DFT (r2SCAN) predicts that hexagonal BaTaSbO6 (P-6c2, no. 188) has a total magnetic moment of 0.00 μB per formula unit. DFT-PBEsol gives rhombohedral MnNiTe2 (R-3m, no. 166) (remark: another spin order may be lower) a total magnetic moment of 3.29 μB per formula unit. DFT-PBE predicts that cubic FeCoPd2 (Fm-3m, no. 225) (remark: another spin order may be lower) has a total magnetic moment of 5.59 μB per formula unit. DFT (r2SCAN) gives orthorhombic La2AlCr2N5 (Cmcm, no. 63) a total magnetic moment of 6.0 μB per formula unit. r2SCAN+rVV10 gives cubic terbium pyrogermanate (Fd-3m, no. 227) (remark: 4f moments left out) a total magnetic moment of 0.00 μB per formula unit. r2SCAN+rVV10 predicts that Cs2S2O8 (C2/m) has a total magnetic moment of 0.00 μB per formula unit. DFT (r2SCAN) predicts that trigonal Na4Ca2O (P-3m1, no. 164) (remark: the magnetic order is undecided) has a total magnetic moment of 0.81 μB per formula unit. DFT (r2SCAN) predicts that Ti4CuGe3 (I4/mcm) has a total magnetic moment of 1.80 μB per formula unit. DFT (r2SCAN) predicts that orthorhombic Cu5Si2 (Cmcm, no. 63) has a total magnetic moment of 0.00 μB per formula unit. r2SCAN+rVV10 gives monoclinic YbYI5 (P21/c, no. 14) a total magnetic moment of 0.00 μB per formula unit. DFT (r2SCAN) gives monoclinic YMo2N5 (P21/c, no. 14) a total magnetic moment of 0.00 μB per formula unit. r2SCAN+rVV10 gives hexagonal KLi2Bi (P63/mmc, no. 194) a total magnetic moment of 0.00 μB per formula unit. r2SCAN+rVV10 gives Mg5N2TeF2 (I4/mmm) a total magnetic moment of 0.00 μB per formula unit. DFT (r2SCAN) predicts that monoclinic Mg15PdGa32O64 (C2/m, no. 12) has a total magnetic moment of 0.00 μB per formula unit. MS2 predicts that tetragonal BaNbMnBi2 (I-4m2, no. 119) (remark: another spin order may be lower) has a total magnetic moment of 2.03 μB per formula unit. DFT (r2SCAN) predicts that Mn2As (F-43m) has a total magnetic moment of 4.08 μB per formula unit. DFT (LDA) predicts that tetragonal WCoPt2 (P4/mmm, no. 123) (remark: not the ground state) has a total magnetic moment of 0.00 μB per formula unit. HSE03 predicts that alpha-manganese sulphate (remark: other calculations of this phase find no net moment) has a total magnetic moment of 5.00 μB per formula unit. DFT (r2SCAN) gives tetragonal GdScV2O8 (I-4m2, no. 119) a total magnetic moment of 7.00 μB per formula unit. DFT (r2SCAN) gives tetragonal Fe2Ir3 (I4/mmm, no. 139) a total magnetic moment of 0.00 μB per formula unit. r2SCAN+U+rVV10 predicts that BiCoGeO5 (P212121) has a total magnetic moment of 0.00 μB per formula unit. HSEsol gives Rb2CuRhBr6 (Fm-3m) a total magnetic moment of 0.00 μB per formula unit. r2SCAN+rVV10 predicts that orthorhombic NiMnSe2 (Pmma, no. 51) has a total magnetic moment of 0.00 μB per formula unit. hybrid DFT (HSE06) gives monoclinic In7Ga8Al16IrO48 (P2, no. 3) a total magnetic moment of 0.00 μB per formula unit.